Calculated properties

CuAuAl4 (space group #123)
functional: r2SCAN
free-carrier plasma energy without interband screening: 7.02 eV
minimum unscreened plasma energy over polarizations: 6.27 eV
lowest plasmon frequency: 16.17 eV
Q_LSP (−ε′/ε″) at 633 nm: 0.21
solar absorptivity of the opaque material: 32 %
fraction of daylight transmitted by a 10-nm-thick film: 46 %